First-principles data

Ge2SnSSe5 [Cm]
functional: r2SCAN+D3(BJ)
density ρ: 5.404 g/cc
average distance from each atom to its closest neighbor: 2.519 Å
unit-cell edge length a: 6.318 Å
b lattice parameter: 10.91 Å
unit cell dimension c: 6.159 Å
angle between the a and c axes of the conventional cell: 90.68 degrees

Fm-3m Li2O(111) on R-3m SrCN2(11-20)
functional: r2SCAN+rVV10
separation work: 0.577 J m-2
smallest cross-interface atomic separation: 2.11 Å
interface dipole (ID): -0.225 eV